Computed values

CdCu2SeSnTe3 (space group #8), conduction electrons by HSE06+SOC => (PF/τ)_max (600 K, abs(S) ≥ 100 μV/K) 8.6 ×10¹⁰ W/(m K² s)
BaO2Sr (space group #166) by HSE06 hybrid DFT => computed smallest direct gap 3.98 eV
vanadium antimonate (space group #60), start: r²SCAN by GW (G0W0@r2SCAN) => computed E_gap 3.63 eV
Ba2IrN2Rh (space group #47) by r2SCAN meta-GGA => ε″ (interband, 3 eV) 7.1, ε″ (interband, 5 eV) 3.8